Computed values

When Pd6ScGe [Amm2, #38] is calculated with DFT-r2SCAN, the absorption of a small sphere in water (400 to 700 nm) is 16 μm²/μm³ and the absorption of a small sphere in water (700 to 1350 nm) is 4.3 μm²/μm³.

We ran DFT-r2SCAN on AuNi4Tb [F-43m, #216] and found that its absorption of a small sphere in water (400 to 700 nm) is 19 μm²/μm³ and its absorption of a small sphere in water (700 to 1350 nm) is 3.6 μm²/μm³.

We ran DFT-r2SCAN on Bi3Rh4MgLa2 [P-4m2, #115] and found that its absorption of a small sphere in water (400 to 700 nm) is 17 μm²/μm³ and its absorption of a small sphere in water (700 to 1350 nm) is 7.0 μm²/μm³.

We ran DFT-r2SCAN on Heusler GaTaRu2 and found that its absorption of a small sphere in water (400 to 700 nm) is 4.5 μm²/μm³ and its absorption of a small sphere in water (700 to 1350 nm) is 1.4 μm²/μm³.

When SnCo2Y2C [Immm, #71] is calculated with DFT-r2SCAN, the absorption of a small sphere in water (400 to 700 nm) is 22 μm²/μm³ and the absorption of a small sphere in water (700 to 1350 nm) is 7.0 μm²/μm³.

We ran DFT-r2SCAN on Pd4LaS2 [P42/mnm, #136] and found that its absorption of a small sphere in water (400 to 700 nm) is 15 μm²/μm³ and its absorption of a small sphere in water (700 to 1350 nm) is 3.5 μm²/μm³.

When In3AuPt2La3 [P-62m, #189] is calculated with DFT-r2SCAN, the absorption of a small sphere in water (400 to 700 nm) is 17 μm²/μm³ and the absorption of a small sphere in water (700 to 1350 nm) is 4.3 μm²/μm³.

When PdSrSb2 [Cmcm, #63] is calculated with r²SCAN+rVV10, the absorption of a small sphere in water (400 to 700 nm) is 22 μm²/μm³ and the absorption of a small sphere in water (700 to 1350 nm) is 7.6 μm²/μm³.

When NiAgSe2 [R-3m, #166] is calculated with DFT-r2SCAN, the absorption of a small sphere in water (400 to 700 nm) is 26 μm²/μm³ and the absorption of a small sphere in water (700 to 1350 nm) is 7.7 μm²/μm³.

We ran DFT-r2SCAN on Sr4Pd5P5 [Cmcm] and found that its absorption of a small sphere in water (400 to 700 nm) is 21 μm²/μm³ and its absorption of a small sphere in water (700 to 1350 nm) is 9.4 μm²/μm³.

When Ir3Te2Se4 [C2/m, #12] is calculated with DFT-r2SCAN, the absorption of a small sphere in water (400 to 700 nm) is 8.4 μm²/μm³ and the absorption of a small sphere in water (700 to 1350 nm) is 3.1 μm²/μm³.

When GaIn6 [C2/m, #12] is calculated with DFT-r2SCAN, the absorption of a small sphere in water (400 to 700 nm) is 4.8 μm²/μm³ and the absorption of a small sphere in water (700 to 1350 nm) is 1.4 μm²/μm³.

We ran DFT-r2SCAN on Rh2Ni5V2 [P-1, #2] and found that its absorption of a small sphere in water (400 to 700 nm) is 8.7 μm²/μm³ and its absorption of a small sphere in water (700 to 1350 nm) is 2.8 μm²/μm³.

When Rh2TiMg [Fm-3m, #225] is calculated with DFT-r2SCAN, the absorption of a small sphere in water (400 to 700 nm) is 12 μm²/μm³ and the absorption of a small sphere in water (700 to 1350 nm) is 5.1 μm²/μm³.

We ran DFT-r2SCAN on ZnHf2Sb [P21/m, #11] and found that its absorption of a small sphere in water (400 to 700 nm) is 13 μm²/μm³ and its absorption of a small sphere in water (700 to 1350 nm) is 6.2 μm²/μm³.

We ran DFT-r2SCAN on Ca3Ni6Zn2 [Im-3m] and found that its absorption of a small sphere in water (400 to 700 nm) is 17 μm²/μm³ and its absorption of a small sphere in water (700 to 1350 nm) is 5.2 μm²/μm³.